Computed values

Task: estimate the GGA-PBEsol result for Ba2RuFeO6 (I4/mmm) (remark: doubtful).
Answer: volume of the conventional unit cell (Z = 2) 251.0 Å³ and volume per atom 12.55 Å³

Q: What does r²SCAN give for Ti11Hf9Si12 (P-62m, no. 189)?
A: The unit cell volume is 530.2 Å³ and the number of atoms in the cell is 32.

Task: estimate the r2SCAN+rVV10 result for Ta2FeTe6 (C2/m, no. 12).
Answer: unit cell volume (36 atoms) 935.6 Å³

Q: What does r2SCAN+rVV10 give for Mo3IrRuAl3 (P3m1)?
A: The cell volume V is 124.0 Å³ and the number of atoms in the cell is 8.

Task: estimate the PET-MAD-S 1.6 (machine-learned potential) result for Mo3Nb2W (Amm2, no. 38).
Answer: unit cell volume 198.0 Å³, number of atoms in the cell 12 and volume per atom 16.50 Å³

Task: estimate the LDA+U result for titanium orthosilicate (P63mc, no. 186).
Answer: cell volume V (12 atoms) 246.7 Å³

Task: estimate the rev-vdW-DF2 result for Ni3PtO8 (P-3m1).
Answer: unit cell volume (12 atoms) 124.6 Å³

Q: What does GGA-PBE give for orthorhombic perovskite OsNaO3?
A: The cell volume V (20 atoms) is 222.2 Å³.

Q: What does rVV10 give for TaMo (Cmmm)?
A: The unit cell volume is 69.22 Å³ and the number of atoms in the cell is 4.

Task: estimate the MACE-MPA-0 (machine-learned potential) result for CGSe (P3m1, no. 156).
Answer: unit cell volume 91.54 Å³ and number of atoms in the cell 4

Task: estimate the MACE-MPA-0 (machine-learned potential) result for Ag3Co6Ru (P3m1, no. 156).
Answer: unit-cell volume 135.3 Å³, number of atoms in the cell 10 and volume per atom 13.53 Å³

Task: estimate the r²SCAN result for Cs2Au5In8 (P-3m1).
Answer: volume of the conventional unit cell (15 atoms) 447.1 Å³